DFT results

compound & symmetry & functional & magnetic moment [μB per formula unit] \\
\hline
Cs2MnCl4F2 & I4/mmm, tetragonal & r2SCAN+U+rVV10 & 0.00 \\